Computed values

Within DFT (PBE), Mn3Ag2Ge3 [Pn-3m] is found to have a unit cell volume of 256.5 Å³ and a number of atoms in the cell of 16. Within r2SCAN meta-GGA, YGaMoO6 [P21/c] is found to have a unit cell volume of 417.6 Å³, a number of atoms in the cell of 36 and a volume per atom of 11.60 Å³. In2SnS5 [P1] was studied in r2SCAN meta-GGA, where its unit cell volume equals 239.4 Å³, its number of atoms in the cell equals 8 and its volume per atom equals 29.93 Å³. Within r2SCAN+U, CdMnPuO6 [P-31c] is found to have a unit cell volume of 226.3 Å³ and a number of atoms in the cell of 18.